DFT results

Q: What does DFT-r2SCAN give for Ag3Au5Al6 [Amm2]?
A: The calculated band gap is 0.00 eV.

Task: estimate the DFT-HSE06 result for Tc(HF2)F4 [P-1].
Answer: calculated band gap 2.51 eV

Task: estimate the DFT-r2SCAN result for VMnGaC [P-3m1].
Answer: calculated band gap 0.00 eV

Task: estimate the DFT-r2SCAN result for BaCu2Zn3 [P6/mmm].
Answer: calculated band gap 0.00 eV

Task: estimate the DFT-HSE06 result for K10Na8Ge16O [P1].
Answer: calculated band gap 1.36 eV

Q: What does DD-r2SCANH give for MgZn5S6 [P3m1]?
A: The calculated band gap is 4.13 eV.

Q: What does DFT-PBEsol give for InGa2P2Sb [Imm2] (+0.5% biaxial strain in the (010) plane)?
A: The calculated band gap is 0.00 eV.

Task: estimate the DFT-HSE06 result for Sr4Sb6O19 [I23].
Answer: calculated band gap 3.43 eV

Task: estimate the M06-HF result for Sn4S6TeSe [P1].
Answer: calculated band gap 5.42 eV

Task: estimate the DFT-HSE06 result for a (001) slab of YGe [I4_1/amd] (16.0 Å film).
Answer: calculated band gap 0.00 eV
When bulk YGe (Cmcm) is measured, the band gap is 0 eV (metallic, no gap).

Task: estimate the DFT-r2SCAN result for Nb4FeRu5 [C2/m].
Answer: calculated band gap 0.00 eV

Task: estimate the DFT (LDA) result for CsRbLi2I4 [Imm2] (+2% biaxial strain in the (100) plane).
Answer: calculated band gap 3.41 eV

Q: What does DFT-HSE06 give for ZnIn2GeN4 [I-42m]?
A: The calculated band gap is 1.61 eV.

Task: estimate the DFT-HSE06 result for Ti4BN3 [Pm-3m].
Answer: calculated band gap 0.00 eV

Q: What does DFT-HSE06 give for Y4PtSeS2 [P2/m]?
A: The calculated band gap is 0.00 eV.

Task: estimate the DFT-r2SCAN result for Cs3RbV2O7 [C2/m].
Answer: calculated band gap 3.99 eV

Q: What does DFT-HSE06 give for Ag5Pt [Cmmm]?
A: The calculated band gap is 0.00 eV.

Q: What does HSEsol give for HfV2N3 [P2_1/m]?
A: The calculated band gap is 0.00 eV.

Q: What does r2SCAN0 give for orthorhombic LaInO3 [Pnma]?
A: The calculated band gap is 5.62 eV.

Task: estimate the DFT-HSE06 result for the (11-20) surface of HgIn4As4Se [R3m] (4.3 Å film).
Answer: calculated band gap 2.27 eV

Task: estimate the DD-r2SCANH with spin-orbit coupling result for Na2TeO3 (sodium tellurate(IV)) [P2_1/c].
Answer: calculated band gap 5.72 eV

Q: What does DFT-HSE06 give for a chemically disordered alloy of BaMoxW1−xO4 (x = 0.65) [I4_1/a]?
A: The calculated band gap is 5.65 eV.

Task: estimate the r2SCANh result for Ag6Mo10O33 [P-1].
Answer: calculated band gap 2.92 eV

Task: estimate the DFT-r2SCAN result for Sm3WO6(BO3) [P6_3] (remark: 4f levels left out).
Answer: calculated band gap 3.81 eV

Q: What does DFT-r2SCAN give for CdSbAsO5 [P-1]?
A: The calculated band gap is 2.92 eV.

Task: estimate the DFT-HSE06 result for Ba3P2 [I-42d].
Answer: calculated band gap 0.66 eV

Q: What does DFT-HSE06 give for K3BiP2S8 [P2_12_12_1]?
A: The calculated band gap is 2.85 eV.

Q: What does DFT-HSE06 give for ScCo3GeC [P6/mmm]?
A: The calculated band gap is 0.00 eV.

Task: estimate the DFT-HSE06 result for pyrochlore lutetium stannate.
Answer: calculated band gap 4.42 eV

Task: estimate the DFT-HSE06 result for Na2TlTiCl6 [P1].
Answer: calculated band gap 2.66 eV

Q: What does DFT-HSE06 give for LiK2BiF6 [R-3]?
A: The calculated band gap is 6.21 eV.

Task: estimate the DFT-HSE06 result for CsAg2BrCl2 [Cmcm].
Answer: calculated band gap 3.39 eV